Simulation summary

[DFT (PBE)] rhombohedral Ba2Be2Lu2O7 (R-3m, #166): volume = 20.5 Å³/atom